DFT results

We ran r²SCAN on Cu3PdLa3 (space group Imm2, no. 44) and found that its 5d-projected local density of states at the Fermi level per eV per lanthanum atom is 1.08, its 4f-projected local density of states at the Fermi level per eV per lanthanum atom is 0.10, its 4d-projected local density of states at the Fermi level per eV per palladium atom is 0.12 and its 3d-projected local density of states at the Fermi level per eV per copper atom is 0.072.
We ran r2SCAN+rVV10 with HSE06 band edges on a V_P center in Ca8AsP3I4 (space group R-3m, no. 166) (remark: further charges may be stable) and found that its ZPL (e⁻ capture at q = +2) is 1.32 eV, its Franck–Condon relaxation energy on electron trapping by the +2 charge state is 0.42 eV, its average vibrational quantum for electron capture by a centre of charge +2 is 23 meV, its lower-bound estimate of the Huang–Rhys parameter S for electron trapping in charge state +2 is 17.8, its classical activation energy for non-radiative electron capture by a centre of charge +2 is 0.49 eV and its peak emission energy Eem for electron capture at charge +2 (if radiative) is 0.90 eV.
When valence-band holes in AuLaO (space group P4/nmm, no. 129) is calculated with HSE06 + spin-orbit coupling, the peak relaxation-time-normalized power factor at room temperature with S at least 100 μV K⁻¹ in absolute value is 7.3 ×10¹⁰ W/(m K² s).
When In2NiAg (space group P3m1, no. 156) (pressurized to 16 GPa) is calculated with rSCAN (remark: doubtful: the k-mesh, or the interpolation on it, may be too coarse), the D(E) averaged from about 0.2 eV below to about 0.2 eV above EF is 0.417 states/eV per atom and the average band velocity magnitude at EF is 6.682 10⁵ m/s.
We ran r²SCAN on CdRhDy4 (space group F-43m, no. 216) and found that its abs. cross section per particle volume (small sphere in water, 400–700 nm) is 15 μm²/μm³ and its abs. cross section per particle volume (small sphere in water, 700–1350 nm) is 5.8 μm²/μm³.
When AlFeTeO6 (space group P-31c, no. 163) is calculated with r2SCAN+U, the occupation n_5p per Te atom is 1.2, the normalized first moment of the occupied Te 5p projected density of states about the VBM is -5.42 eV, the occupation n_2p per O atom is 5.1 and the normalized first moment of the occupied O 2p projected density of states about the VBM is -2.68 eV.
When free carriers (electrons) in In2CuAsTe2 (space group I-4m2, no. 119) is calculated with HSE06 + spin-orbit coupling, the (PF/τ)_max (600 K) is 7.0 ×10¹⁰ W/(m K² s) and the (PF/τ)_max (900 K) is 21 ×10¹⁰ W/(m K² s).
We ran GGA-PBEsol on CrZrSb (space group Pnma, no. 62) (uniaxial strain ∥ [010]: -0.8%) and found that its magnetization M is 0.00 Bohr magnetons per atom.